Crystal, Space group, Theory, Remark, Magnetic moment per atom [μ_B/atom]
CsSmMnSe3, "Cmcm, orthorhombic", r2SCAN+rVV10, 4f moments left out, 0.0
KGaGe2Se6, P1, r2SCAN+rVV10, -, 0.0
Sr2HgF6, "I4/mmm, tetragonal", r2SCAN, -, 0.0
LiFeO2, "Fd-3m, cubic", r2SCAN+U, -, 1.2